formula	space group	theory	magnetization M [μ_B/atom]
Cu3TiTe2S2	Cmm2	r2SCAN meta-GGA	0.00
Be$_2$Cr	#227	r2SCAN meta-GGA	0.00